Within r2SCAN, tetragonal Hf3Pd2Zn (P4mm, tetragonal) is found to have a mean Bader basin volume V_Bader of Hf of 16.6 Å3, a mean Bader basin volume V_Bader of Pd of 21.0 Å3 and a mean Bader basin volume V_Bader of Zn of 15.2 Å3.
Within r2SCAN, orthorhombic La3SnGe (Fmmm, orthorhombic) is found to have a mean Bader basin volume V_Bader of La of 26.6 Å3, a mean Bader basin volume V_Bader of Sn of 39.2 Å3 and a mean Bader basin volume V_Bader of Ge of 32.3 Å3.